Simulation summary

copper zinc phosphide (Cu5ZnP) [P4/mmm]
functional: r2SCAN
bulk modulus B: 138 GPa

GaAlN2 [P3m1]
functional: r2SCAN
bulk modulus B: 204 GPa

Ta4Rh3Au5 [Cm]
functional: PET-OMat-S (machine-learned potential)
bulk modulus B: 192 GPa

Sc2V2Ge2N [I4/mmm]
functional: r2SCAN
bulk modulus B: 111 GPa

magnesium tin antimonide (MgSn2Sb2) [Cmc2_1]
functional: r²SCAN+rVV10
bulk modulus B: 36 GPa

Y-Ni compound Y2Ni7 [R-3m]
functional: r2SCAN
bulk modulus B: 150 GPa

beryllium tin fluoride (Be2SnF8) [Pbam]
functional: r2SCAN
bulk modulus B: 23 GPa

hcp elemental cadmium [P6_3/mmc]
functional: r2SCAN
bulk modulus B: 48 GPa
experiment: bulk modulus = 46.7 GPa (hcp)

Lu4P3Bi [Pm-3m]
functional: MACE-MPA-0 (machine-learned potential)
bulk modulus B: 84 GPa

Li-Pt-Ga compound LiPtGa2 [Fm-3m]
functional: r2SCAN
bulk modulus B: 121 GPa

Hf2Pd3Cu [P4mm]
functional: r2SCAN
bulk modulus B: 168 GPa

barium yttrium rhodium oxide (Ba3YRh2O9) [P-3m1]
functional: r2SCAN
bulk modulus B: 153 GPa

cobalt manganese nitride (Co3MnN4) [I-42m]
functional: r2SCAN
bulk modulus B: 157 GPa

Y-Pd-Zn compound Y3Pd2Zn [P4/mmm]
functional: r2SCAN
bulk modulus B: 84 GPa

Ga2NAs [R3m]
functional: r2SCAN
bulk modulus B: 101 GPa

Be5Hf [P6/mmm]
functional: PBEsol
bulk modulus B: 135 GPa